First-principles data

Ag2HgZrTe4 (space group I-42m) | DFT (PBEsol) (remark: without LO-TO splitting) | highest-frequency Γ mode without LO–TO splitting 216 cm⁻¹
Ba2SrAu3 (space group P-3m1) | DFT (r2SCAN) | barium 5p occupation number per atom 6.0 | centroid of the occupied Ba 5p PDOS (E_F = 0) -14.18 eV | gold 5d occupation number per atom 9.9 | centroid of the occupied Au 5d PDOS (E_F = 0) -4.57 eV
Co3V(PO4)4 (space group Pm) | r2SCAN+U | V-site V_zz 3.14 ×10²¹ V/m² | asymmetry parameter of the electric field gradient at V 0.22 | magnitude of e²qQ/h at the V site 3.95 MHz | max. NQR freq. (V) 0.842 MHz
NdTe(100) (Fm-3m)/Si2N2O(110) (Cmc2_1) junction | r2SCAN+rVV10 (remark: this method failed a lab check: work of separation) | ideal work of separation 1.70 J m-2
In4Ga3P6Sb (space group R3m), on the lattice of In4Ga3As6Sb | hybrid DFT (HSE06) | theoretical E_gap 0.00 eV
amorphous Si62B22C10N6 at 2.080 g/cm³ | r2SCAN with HSE06's shift (remark: a learned potential made the glass; this method failed a lab check: refractive index) | refractive index at a wavelength of 633 nm 3.356
Li4SeO5 (space group C2/c), V_O defect, frac. coords [0.18, 0.33, 0.66], Wyckoff symbol 8f | r2SCAN with HSE06 band edges (remark: further charges may be stable) | emission linewidth at 300 K for electron capture by the +1 charge state 0.80 eV
HfZrO4 (space group Pc), (Mg_Hf–La_Zr) defect complex, ordered alloy structure | hybrid DFT (HSE06) (remark: the host may rearrange around La_Zr–Mg_Hf(-1)) | spin magnetic moment in the -1 charge state 0 μB
VRhAs (100) (space group Pnma), V termination above Rh, from the bulk band edges | hybrid DFT (HSE06) | surface ionization potential (IP) 3.71 eV
glassy Ge29Sb7Te64 | r2SCAN+rVV10 (remark: a learned potential made the glass) | mass density 5.472 g/cc | Young's modulus of elasticity 21.236 GPa | average CN 2.735 | average bond distance 2.713 Å | per-atom formation energy 0.049 eV per atom
Mg8In (space group I4/mmm) | DFT (r2SCAN) | formation enthalpy -0.04 eV per atom
Ca8Sb5As (space group I-4), 121Sb Mössbauer spectrum | r2SCAN+rVV10 | average isomer shift relative to InSb 0.98 mm/s
La4MgMo2O12 (space group P-1) | Boltzmann equation in the hybrid HSE06 (remark: without scattering by spins) | κ_L anisotropy (max/min) at 300 K from the HSE06 phonon BTE 1.30 | lowest directional lattice thermal conductivity at 300 K from the Boltzmann transport equation with HSE06 1.82 W/(m K) | Tr(κ_ph)/3 at 300 K at the HSE06 level 2.17 W/(m K)
Sr2Cu3Ge (space group R-3m) | hybrid DFT (HSE06) | lowest q = 0 optical phonon frequency ν_opt (minus sign if imaginary) 54.70 cm⁻¹
SnSiSe4 (space group I-4) | DFT (r2SCAN) | lowest q = 0 optical phonon frequency ν_opt (minus sign if imaginary) 56.89 cm⁻¹ | isotropic average of the lattice thermal conductivity tensor at 300 K 2.986 W/(m K) | basal-plane (⊥ c) lattice thermal conductivity at T = 300 K 2.612 W/(m K) | Tr(κ_L)/3 at 300 K with zero isotopic mass variance 3.055 W/(m K)
ThPtAl (10-10) (space group P-62m) | DFT (r2SCAN) | WF 2.94 eV